Computed values

We ran r²SCAN on melt-quenched amorphous AlYOxNy (Al:Y = 51:49, O:N = 57:43) (remark: a learned potential made the glass) and found that its static relative permittivity ε_r is 15.561.
We ran r²SCAN on amorphous Sn39Zn30In16Ge15 oxide (remark: a learned potential made the glass) and found that its static relative permittivity ε_r is 13.148.
We ran r²SCAN on melt-quenched amorphous In0.46Zn0.37Sn0.17O1.4 (remark: a learned potential made the glass) and found that its static relative permittivity ε_r is 14.286.
We ran r²SCAN on melt-quenched amorphous Ge29Se71 (remark: a learned potential made the glass) and found that its static relative permittivity ε_r is 7.410.